DFT results

We ran r2SCAN on cubic Ag-Cd compound AgCd (Pm-3m) and found that its reflectance at a wavelength of 450 nm is 65 %, its reflectance at a wavelength of 550 nm is 59 %, its reflectance at a wavelength of 633 nm is 57 % and its reflectance at a wavelength of 650 nm is 64 %.

When AuSn2As (R-3m) is calculated with r2SCAN, the reflectance at a wavelength of 450 nm is 79 %, the reflectance at a wavelength of 550 nm is 78 %, the reflectance at a wavelength of 633 nm is 77 % and the reflectance at a wavelength of 650 nm is 78 %.

We ran r2SCAN on hexagonal Sc-Ni-Rh-Sn compound Sc3NiRh2Sn3 (P-62m) and found that its reflectance at a wavelength of 450 nm is 48 %, its reflectance at a wavelength of 550 nm is 47 %, its reflectance at a wavelength of 633 nm is 51 % and its reflectance at a wavelength of 650 nm is 50 %.

When Ba2Ge3 (Imm2) is calculated with r2SCAN, the reflectance at a wavelength of 450 nm is 42 %, the reflectance at a wavelength of 550 nm is 35 %, the reflectance at a wavelength of 633 nm is 33 % and the reflectance at a wavelength of 650 nm is 33 %.

We ran r2SCAN on trigonal VTiCP (P-3m1) and found that its reflectance at a wavelength of 450 nm is 43 %, its reflectance at a wavelength of 550 nm is 52 %, its reflectance at a wavelength of 633 nm is 53 % and its reflectance at a wavelength of 650 nm is 54 %.

When tetragonal V-Mo-Ru compound V3Mo2Ru (P4/mmm) is calculated with r2SCAN, the reflectance at a wavelength of 450 nm is 59 %, the reflectance at a wavelength of 550 nm is 61 %, the reflectance at a wavelength of 633 nm is 63 % and the reflectance at a wavelength of 650 nm is 63 %.

We ran r2SCAN on monoclinic barium zinc silicide Ba2ZnSi (P2_1/m) and found that its reflectance at a wavelength of 450 nm is 43 %, its reflectance at a wavelength of 550 nm is 39 %, its reflectance at a wavelength of 633 nm is 39 % and its reflectance at a wavelength of 650 nm is 40 %.

When orthorhombic Nb-Ru-Pd compound Nb3Ru3Pd2 (Pmmm) is calculated with r2SCAN, the reflectance at a wavelength of 450 nm is 59 %, the reflectance at a wavelength of 550 nm is 65 %, the reflectance at a wavelength of 633 nm is 64 % and the reflectance at a wavelength of 650 nm is 64 %.

When orthorhombic HgAg2GeTe2S2 (Fmm2) is calculated with r2SCAN+rVV10, the reflectance at a wavelength of 450 nm is 29 %, the reflectance at a wavelength of 550 nm is 31 %, the reflectance at a wavelength of 633 nm is 33 % and the reflectance at a wavelength of 650 nm is 32 %.

When monoclinic Sr-In compound Sr5In4 (C2/m) is calculated with r2SCAN, the reflectance at a wavelength of 450 nm is 44 %, the reflectance at a wavelength of 550 nm is 53 %, the reflectance at a wavelength of 633 nm is 54 % and the reflectance at a wavelength of 650 nm is 55 %.

We ran r2SCAN on rhombohedral Mg-In compound Mg3In2 (R-3m) and found that its reflectance at a wavelength of 450 nm is 86 %, its reflectance at a wavelength of 550 nm is 83 %, its reflectance at a wavelength of 633 nm is 84 % and its reflectance at a wavelength of 650 nm is 84 %.

We ran r2SCAN on tetragonal Y-Rh-Ir compound Y5Rh4Ir (P4/mmm) and found that its reflectance at a wavelength of 450 nm is 31 %, its reflectance at a wavelength of 550 nm is 46 %, its reflectance at a wavelength of 633 nm is 58 % and its reflectance at a wavelength of 650 nm is 60 %.

When CaScAu4Al2 (R-3m) is calculated with r2SCAN, the reflectance at a wavelength of 450 nm is 53 %, the reflectance at a wavelength of 550 nm is 60 %, the reflectance at a wavelength of 633 nm is 68 % and the reflectance at a wavelength of 650 nm is 68 %.

We ran r2SCAN on tetragonal lanthanum molybdenum carbide La2MoC2 (P4_2/mnm) and found that its reflectance at a wavelength of 450 nm is 46 %, its reflectance at a wavelength of 550 nm is 51 %, its reflectance at a wavelength of 633 nm is 52 % and its reflectance at a wavelength of 650 nm is 52 %.

When orthorhombic La-Mg-Al compound LaMg3Al2 (Immm) is calculated with r2SCAN, the reflectance at a wavelength of 450 nm is 65 %, the reflectance at a wavelength of 550 nm is 69 %, the reflectance at a wavelength of 633 nm is 65 % and the reflectance at a wavelength of 650 nm is 65 %.

We ran r2SCAN on tetragonal Ga2Ir2Co2MnTi (P-4m2) and found that its reflectance at a wavelength of 450 nm is 54 %, its reflectance at a wavelength of 550 nm is 52 %, its reflectance at a wavelength of 633 nm is 50 % and its reflectance at a wavelength of 650 nm is 50 %.